DFT results

RbAuI4O12 (No. 5), point defect Sn_I (site 1 of 2), substituted fraction x = 1/8; DFT (LDA) (remark: doubtful); net μ_spin per cell 0.073 Bohr magnetons; maximum site-projected spin moment 0.012 Bohr magnetons
Ca2Nb2O7 (calcium pyroniobate) (No. 12), point defect Bi_Ca, substituted fraction x = 1/6; r²SCAN+D3(BJ); net μ_spin per cell 1 Bohr magnetons
LTO La2NiO4, point defect Ba_La, doped with 12.5% barium; r²SCAN+rVV10; net μ_spin per cell 7 Bohr magnetons; maximum site-projected spin moment 1.506 Bohr magnetons
antiperovskite Ba3SnO, point defect Br_O, substituted fraction x = 1/8; DFT-r2SCAN (remark: doubtful); net μ_spin per cell 0.011 Bohr magnetons; maximum site-projected spin moment 0.001 Bohr magnetons
scheelite-type calcium tungstate, point defect Mn_W, doped with 12.5% manganese; AM05; net μ_spin per cell 1 Bohr magnetons; maximum site-projected spin moment 0.767 Bohr magnetons
Sr3CuPtO6 (C2/c), Nb substituting for Pt, 1 in 4; DFT-PBEsol (remark: not the ground state); net μ_spin per cell 3 Bohr magnetons; maximum site-projected spin moment 0.502 Bohr magnetons
In5Ga3Se5S3 (No. 156), point defect Hg_Ga (site 2 of 3), doped with 16.7% mercury; DFT-PBEsol (remark: doubtful); net μ_spin per cell 0.000 Bohr magnetons; maximum site-projected spin moment 0.000 Bohr magnetons
Sr2CrNbO6 (No. 12), point defect O_i^{×}, simulation box of 30 atoms; TASK (remark: not the ground state); net μ_spin per cell 9.012 Bohr magnetons; maximum site-projected spin moment 2.953 Bohr magnetons
CaCu2SiS4 (No. 121), point defect V_Ca^{×}, simulation box of 32 atoms; DFT-PBEsol (remark: doubtful); net μ_spin per cell 0.173 Bohr magnetons; maximum site-projected spin moment 0.010 Bohr magnetons
RbScGeBr6 (P312), Ti substituting for Sc, 1 in 6; DFT-PBEsol; net μ_spin per cell 1 Bohr magnetons; maximum site-projected spin moment 0.863 Bohr magnetons
ZrTe5 (Cmcm), Co substituting for Zr, 1 in 6; DFT-r2SCAN (remark: doubtful: the moment doesn't fit the electron count, so bands are partly filled on this k-mesh); net μ_spin per cell 3.5 Bohr magnetons; maximum site-projected spin moment 2.232 Bohr magnetons
Zr3GeO8 (No. 121), point defect Ag_Ge, substituted fraction x = 1/4; DFT-PBEsol; net μ_spin per cell 1 Bohr magnetons; maximum site-projected spin moment 0.402 Bohr magnetons